Computed values

Compound, Symmetry, Functional, Result
Ni3Cr2Sb(PO4)6, R3, r2SCAN+U, magnitude of the Cr spin magnetic moment with spin-orbit coupling 2.50 μB; total spin magnetization with SOC 11.00 μB per formula unit
SnTcF6, R-3, DFT (r2SCAN), magnitude of the Tc spin magnetic moment with spin-orbit coupling 1.73 μB
Na2PuS3, C2/m, DFT (r2SCAN), magnitude of the Pu spin magnetic moment with spin-orbit coupling 3.83 μB; total spin magnetization with SOC 3.86 μB per formula unit
Ce2AsTe3, P-4m2, r2SCAN+rVV10, magnitude of the Ce spin magnetic moment with spin-orbit coupling 0.95 μB
CePu4O10, I4/mmm, DFT (r2SCAN), magnitude of the Pu spin magnetic moment with spin-orbit coupling 3.42 μB
Y2MnIr3Ge4, P-4m2, DFT (r2SCAN), magnitude of the Mn spin magnetic moment with spin-orbit coupling 3.59 μB
Sr2ScNpO6, P21/c, DFT (r2SCAN), magnitude of the Np spin magnetic moment with spin-orbit coupling 1.67 μB
Am2ON, R-3m, DFT (r2SCAN), magnitude of the Am spin magnetic moment with spin-orbit coupling 5.63 μB; magnitude of the N spin magnetic moment with spin-orbit coupling 0.27 μB; total spin magnetization with SOC 12.62 μB per formula unit
CmZrO4, R-3m, DFT (r2SCAN), magnitude of the Cm spin magnetic moment with spin-orbit coupling 5.55 μB
KSrNpO4, I4mm, DFT (r2SCAN), magnitude of the Np spin magnetic moment with spin-orbit coupling 1.62 μB; total spin magnetization with SOC 1.91 μB per formula unit
NiPt6Al2, Fmmm, DFT (r2SCAN), magnitude of the Ni spin magnetic moment with spin-orbit coupling 0.66 μB
Rb3U3NpS8, R-3m, r2SCAN+rVV10, magnitude of the U spin magnetic moment with spin-orbit coupling 2.26 μB; magnitude of the Np spin magnetic moment with spin-orbit coupling 3.37 μB; total spin magnetization with SOC 11.53 μB per formula unit
TlBa2CuHgO5, I4mm, r2SCAN+U, magnitude of the Cu spin magnetic moment with spin-orbit coupling 0.48 μB
Fr2UCl6, P-3m1, r2SCAN+U, magnitude of the U spin magnetic moment with spin-orbit coupling 1.77 μB; total spin magnetization with SOC 1.90 μB per formula unit